First-principles data

| compound | space group | theory | unit cell volume (Z = 1) [Å³] | volume per atom [Å³] |
|---|---|---|---|---|
| CoFe2Ni | #123 | MACE-MPA-0 (machine-learned potential) | 46.14 | 11.53 |